Calculated properties

| Formula | Space group | Theory | Result |
|---|---|---|---|
| Rh3In2Sn | P-3m1 | r²SCAN | Sn 5s orbital occupancy per atom 1.2; centre of gravity of the occupied Sn 5s states with respect to the Fermi energy -8.88 eV; Sn 5p orbital occupancy per atom 2.5; centre of gravity of the occupied Sn 5p states with respect to the Fermi energy -4.59 eV |
| SrPd4Au2 | I4/mmm | r²SCAN | Pd 4d orbital occupancy per atom 9.5; centre of gravity of the occupied Pd 4d states with respect to the Fermi energy -2.03 eV; Au 5d orbital occupancy per atom 9.7; centre of gravity of the occupied Au 5d states with respect to the Fermi energy -4.18 eV |
| La4Pd3Zn | Pmm2 | r²SCAN | La 5d orbital occupancy per atom 2.2; centre of gravity of the occupied La 5d states with respect to the Fermi energy -1.89 eV; La 4f orbital occupancy per atom 0.2; centre of gravity of the occupied La 4f states with respect to the Fermi energy -1.92 eV; Pd 4d orbital occupancy per atom 9.2; centre of gravity of the occupied Pd 4d states with respect to the Fermi energy -3.35 eV |
| La3Pd4Cu4 | Immm | r²SCAN | La 5d orbital occupancy per atom 2.2; centre of gravity of the occupied La 5d states with respect to the Fermi energy -2.50 eV; La 4f orbital occupancy per atom 0.2; centre of gravity of the occupied La 4f states with respect to the Fermi energy -2.28 eV; Pd 4d orbital occupancy per atom 9.3; centre of gravity of the occupied Pd 4d states with respect to the Fermi energy -2.98 eV |
| Sc4SiCBi | Cmcm | r²SCAN | Sc 3d orbital occupancy per atom 1.8; centre of gravity of the occupied Sc 3d states with respect to the Fermi energy -2.62 eV; Si 3p orbital occupancy per atom 3.5; centre of gravity of the occupied Si 3p states with respect to the Fermi energy -2.28 eV; C 2p orbital occupancy per atom 3.5; centre of gravity of the occupied C 2p states with respect to the Fermi energy -3.19 eV |
| Bi2O2S | C2/c | r²SCAN | S 3p orbital occupancy per atom 4.8; band center ε_3p − E_VBM of occupied S states -1.65 eV |
| MgPd6Pt | Fm-3m | r²SCAN | Pd 4d orbital occupancy per atom 9.4; centre of gravity of the occupied Pd 4d states with respect to the Fermi energy -2.64 eV; Pt 5d orbital occupancy per atom 8.9; centre of gravity of the occupied Pt 5d states with respect to the Fermi energy -3.09 eV |
| LuAg6O8Cl | Fm-3m | r²SCAN | Ag 4d orbital occupancy per atom 9.3; centre of gravity of the occupied Ag 4d states with respect to the Fermi energy -4.17 eV; Lu 5d orbital occupancy per atom 1.1; centre of gravity of the occupied Lu 5d states with respect to the Fermi energy -4.51 eV; Lu 4f orbital occupancy per atom 14; centre of gravity of the occupied Lu 4f states with respect to the Fermi energy -3.24 eV |